First-principles data

r²SCAN+DMFT at 600 K, paramagnetic gives CuAl2O4 in I41/amd (double counting: following, bands: r2scan, kelvin: 600) a largest long-lived local moment of the paramagnet along a single axis from dynamical mean-field theory of 0.90 Bohr magnetons.